First-principles data

Mg4ZnS3Se2 (space group Cm, monoclinic)
functional: PBEsol
formation energy: -1.21 eV per atom